DFT results

| crystal | symmetry | case | method | remark | result | measured |
|---|---|---|---|---|---|---|
| Ta<sub>4</sub>Mn<sub>3</sub>Fe | Pmmm | (011) face, top layer TaMn, then TaFe | DFT-r2SCAN | - | work function Φ 3.86 eV | - |
| Cu<sub>4</sub>SnSb | P4mm | - | DFT-PBEsol | - | E<sub>f</sub> -0.01 eV/atom | - |
| VW<sub>2</sub>GeSi<sub>5</sub> | I4mm | (110) face, 6.8 Å slab | DFT-r2SCAN | - | work function Φ 4.28 eV | - |
| BaRhGe | P4/nmm | - | r2SCAN+rVV10 | - | real part ε<sub>1</sub> of the complex permittivity for 633 nm light -0.86; ε″(633 nm) 9.7 | - |
| CuAl<sub>5</sub>Se<sub>8</sub> | C2 | - | DFT-r2SCAN | - | square root of the per-axis mean-square displacement (MSD) of Cu at 0 K 0.054 Å; square root of the per-axis mean-square displacement (MSD) of Al at 0 K 0.053 Å; square root of the per-axis mean-square displacement (MSD) of Se at 0 K 0.044 Å | - |
| BCl2KO3Zn2 | R32 | holes | r2SCAN + spin-orbit coupling | - | max. power factor/τ (T = 300 K) 13 ×10¹⁰ W/(m K² s); max. power factor/τ (T = 600 K) 22 ×10¹⁰ W/(m K² s); max. power factor/τ (T = 900 K) 24 ×10¹⁰ W/(m K² s) | - |
| orthorhombic PtSi(100) grown on tetragonal MoSi<sub>2</sub>(101), fit 4 | - | - | r2SCAN+rVV10 | - | separation work 3.05 J/m2; minimum distance across the interface d<sub>min</sub> 2.35 Å; ΔΦ (PtSi relative to MoSi<sub>2</sub>) -0.0668 eV | - |
| MgCdSi<sub>2</sub>P<sub>4</sub> | I-4 | aluminum atom occupying a magnesium lattice site, at the chemical potential limit most favorable to the defect | r2SCAN with HSE06 band edges | - | formation energy (charge +1, Fermi level at VBM) -0.94 eV; formation energy (charge 0, Fermi level at VBM) 1.13 eV | - |
| rock-salt lithium hydride | - | magnesium atom occupying a lithium lattice site, at the chemical potential limit most favorable to the defect | r2SCAN with HSE06 band edges | further charges may be stable | E<sub>form</sub> (E<sub>F</sub> at midgap) -0.26 eV | - |
| Cu2O | P21/m | (120) surface, ending in O over 2 Cu | DFT-r2SCAN | - | work function Φ 5.73 eV | Cu2O (Pn-3m): work function 5.15 eV (photoemission) |
| Ba<sub>3</sub>Si<sub>6</sub>O<sub>9</sub>N<sub>4</sub> | P3 | hole carriers | HSE06 + spin-orbit coupling | The holes are so heavy that they may hop rather than move in bands, which the calculation assumes | Seebeck coefficient (1e+18 cm⁻³ doping, 300 K) 754 uV/K; Seebeck coefficient (1e+19 cm⁻³ doping, 300 K) 555 uV/K; Seebeck coefficient (1e+20 cm⁻³ doping, 300 K) 356 uV/K; Seebeck coefficient (1e+21 cm⁻³ doping, 300 K) 154 uV/K | - |
| Ga2Sb4P5As | P3m1 | - | DFT-PBEsol | - | calculated density 4.445 g/cm^3; mean distance to the closest neighbouring atom 2.497 Å; unit-cell parameter a 3.803 Å; unit cell dimension c 25.54 Å; mean distance between the antimony site and the 4 closest atoms 2.804 Å | - |
| TiRuCl<sub>6</sub> | P31m | - | r2SCAN+U+rVV10 shifted to the HSE06 gap | - | static refractive index n(0) 2.21; ε<sub>∞</sub> 4.90; optical constant n at 589 nm 2.47; double refraction at long wavelengths 0.513; 589 nm birefringence 0.849; direct-transition absorption onset at α = 1 × 10⁴ cm⁻¹ 2.35 eV | - |
| Ti<sub>4</sub>MoGa<sub>3</sub> | I4/mmm | - | DFT-r2SCAN | - | density of states at the Fermi energy 0.58 per eV per atom | - |
| AgNiAuO<sub>4</sub> | Imma | - | r2SCAN+U | - | E<sub>f</sub> -0.41 eV/atom | - |
| C<sub>7</sub>H<sub>7</sub>BF<sub>3</sub>KO | Pca2<sub>1</sub> | - | r2SCAN+rVV10 | - | exfoliation energy 10.8 meV/Å²; exfoliation energy per atom 7 meV atom⁻¹; IE (monolayer) 5.40 eV; monolayer electron affinity χ 1.22 eV | - |